Simulation summary

Crystal	Symmetry	Method	Result
Ag3TiS4	I-42m	r²SCAN	field gradient Vzz (Ti) 0.20 ×10²¹ V/m²; field gradient's asymmetry (Ti) 0.00; quadrupole coupling size (Ti) 1.18 MHz; highest NQR line (Ti) 0.254 MHz; field gradient Vzz (S) -4.36 ×10²¹ V/m²; field gradient's asymmetry (S) 0.05
Tl5Se2I	I4/mcm	r2SCAN+rVV10	field gradient Vzz (Se) 4.14 ×10²¹ V/m²; field gradient's asymmetry (Se) 0.05; field gradient Vzz (I) 6.27 ×10²¹ V/m²; field gradient's asymmetry (I) 0.00; quadrupole coupling size (I) 104 MHz; highest NQR line (I) 31.3 MHz
Sc6ReO12	R-3	r²SCAN	field gradient Vzz (Sc) -5.61 ×10²¹ V/m²; field gradient's asymmetry (Sc) 0.54; quadrupole coupling size (Sc) 29.9 MHz; highest NQR line (Sc) 6.21 MHz; field gradient Vzz (Re) -22.6 ×10²¹ V/m²; field gradient's asymmetry (Re) 0.00
CaPb2WO6	P21/c	r²SCAN	field gradient Vzz (W) -2.37 ×10²¹ V/m²; field gradient's asymmetry (W) 0.85
Li2EuGeSeS3	Cm	r²SCAN	field gradient Vzz (Li) 0.185 ×10²¹ V/m²; field gradient's asymmetry (Li) 0.16; quadrupole coupling size (Li) 0.179 MHz; highest NQR line (Li) 0.090 MHz; field gradient Vzz (Eu) -2.17 ×10²¹ V/m²; field gradient's asymmetry (Eu) 0.54
LaNi2Ge	Pmma	r²SCAN	field gradient Vzz (La) -2.69 ×10²¹ V/m²; field gradient's asymmetry (La) 0.10; quadrupole coupling size (La) 13.4 MHz; highest NQR line (La) 2.86 MHz; field gradient Vzz (Ge) 3.14 ×10²¹ V/m²; field gradient's asymmetry (Ge) 0.01
YNiSn3	Pbcm	r²SCAN	field gradient Vzz (Y) 1.78 ×10²¹ V/m²; field gradient's asymmetry (Y) 0.92; field gradient Vzz (Ni) 1.31 ×10²¹ V/m²; field gradient's asymmetry (Ni) 0.77; quadrupole coupling size (Ni) 5.14 MHz; highest NQR line (Ni) 2.82 MHz
Bi2Cu2O2TeS	P4mm	r²SCAN	field gradient Vzz (Cu) 2.75 ×10²¹ V/m²; field gradient's asymmetry (Cu) 0.61; quadrupole coupling size (Cu) 14.6 MHz; highest NQR line (Cu) 7.75 MHz; field gradient Vzz (O) 1.55 ×10²¹ V/m²; field gradient's asymmetry (O) 0.31
Na2CeBiS4	P2/m	r²SCAN	field gradient Vzz (Bi) 2.39 ×10²¹ V/m²; field gradient's asymmetry (Bi) 0.31; quadrupole coupling size (Bi) 24.4 MHz; highest NQR line (Bi) 4.03 MHz
AcScPd2Ga2	P-3m1	r²SCAN	field gradient Vzz (Ac) -18.8 ×10²¹ V/m²; field gradient's asymmetry (Ac) 0.00; field gradient Vzz (Sc) 2.31 ×10²¹ V/m²; field gradient's asymmetry (Sc) 0.00; quadrupole coupling size (Sc) 12.3 MHz; highest NQR line (Sc) 2.63 MHz
Rb2PdCl4	P4/mmm	r2SCAN+rVV10	field gradient Vzz (Rb) 1.61 ×10²¹ V/m²; field gradient's asymmetry (Rb) 0.60; quadrupole coupling size (Rb) 5.18 MHz; highest NQR line (Rb) 2.74 MHz; field gradient Vzz (Cl) 17.8 ×10²¹ V/m²; field gradient's asymmetry (Cl) 0.15
Mg2Pd9Ag	P4/mmm	r²SCAN	field gradient Vzz (Mg) -0.04 ×10²¹ V/m²; field gradient's asymmetry (Mg) 0.00; quadrupole coupling size (Mg) 0.214 MHz; highest NQR line (Mg) 0.064 MHz
ZrTaIr2	Pmma	r²SCAN	field gradient Vzz (Zr) 4.65 ×10²¹ V/m²; field gradient's asymmetry (Zr) 0.03; quadrupole coupling size (Zr) 19.8 MHz; highest NQR line (Zr) 5.94 MHz; field gradient Vzz (Ta) 4.31 ×10²¹ V/m²
UScPo3	Cmcm	r2SCAN+rVV10	field gradient Vzz (Sc) -1.00 ×10²¹ V/m²; field gradient's asymmetry (Sc) 0.08; quadrupole coupling size (Sc) 5.32 MHz; highest NQR line (Sc) 1.14 MHz
Na6O(SO4)2	Fm-3m	r²SCAN	field gradient Vzz (Na) -1.03 ×10²¹ V/m²; field gradient's asymmetry (Na) 0.00; quadrupole coupling size (Na) 2.58 MHz; highest NQR line (Na) 1.29 MHz; field gradient Vzz (S) 0.00 ×10²¹ V/m²
Ca2Au3Ga4Al	P-4m2	r²SCAN	field gradient Vzz (Ca) 1.63 ×10²¹ V/m²; field gradient's asymmetry (Ca) 0.05; quadrupole coupling size (Ca) 1.61 MHz; highest NQR line (Ca) 0.345 MHz; field gradient Vzz (Al) -1.42 ×10²¹ V/m²; field gradient's asymmetry (Al) 0.00
MgRhP	Pnma	r²SCAN	field gradient Vzz (Mg) -0.58 ×10²¹ V/m²; field gradient's asymmetry (Mg) 0.52; quadrupole coupling size (Mg) 2.79 MHz; highest NQR line (Mg) 0.798 MHz; field gradient Vzz (Rh) 6.94 ×10²¹ V/m²; field gradient's asymmetry (Rh) 0.48
FeIr6Ga	P4/mmm	r²SCAN	field gradient Vzz (Fe) 0.40 ×10²¹ V/m²; field gradient's asymmetry (Fe) 0.00; field gradient Vzz (Ga) 0.29 ×10²¹ V/m²; field gradient's asymmetry (Ga) 0.00; quadrupole coupling size (Ga) 1.19 MHz; highest NQR line (Ga) 0.594 MHz
CePS	Pnma	r²SCAN	field gradient Vzz (P) -11.1 ×10²¹ V/m²; field gradient's asymmetry (P) 0.66
ScIr4Ge2	P42/mnm	r²SCAN	field gradient Vzz (Sc) -2.47 ×10²¹ V/m²; field gradient's asymmetry (Sc) 0.78; quadrupole coupling size (Sc) 13.1 MHz; highest NQR line (Sc) 2.63 MHz; field gradient Vzz (Ge) 7.32 ×10²¹ V/m²; field gradient's asymmetry (Ge) 0.46
Ti6GeN	R-3m	r²SCAN	field gradient Vzz (Ti) -4.50 ×10²¹ V/m²; field gradient's asymmetry (Ti) 0.75; quadrupole coupling size (Ti) 26.9 MHz; highest NQR line (Ti) 5.42 MHz; field gradient Vzz (Ge) 6.52 ×10²¹ V/m²; field gradient's asymmetry (Ge) 0.00
Cr2CoIr9	P4/mmm	r²SCAN	field gradient Vzz (Co) -0.72 ×10²¹ V/m²; field gradient's asymmetry (Co) 0.00; quadrupole coupling size (Co) 7.30 MHz; highest NQR line (Co) 1.56 MHz
La3AlSe2	Immm	r2SCAN+rVV10	field gradient Vzz (Al) 2.24 ×10²¹ V/m²; field gradient's asymmetry (Al) 0.56; quadrupole coupling size (Al) 7.94 MHz; highest NQR line (Al) 2.26 MHz; field gradient Vzz (Se) 0.37 ×10²¹ V/m²; field gradient's asymmetry (Se) 0.46
FeMoO4	P21/c	r2SCAN+U	field gradient Vzz (Fe) 17.5 ×10²¹ V/m²; field gradient's asymmetry (Fe) 0.20; field gradient Vzz (Mo) 4.39 ×10²¹ V/m²; field gradient's asymmetry (Mo) 0.71; quadrupole coupling size (Mo) 2.33 MHz; highest NQR line (Mo) 0.648 MHz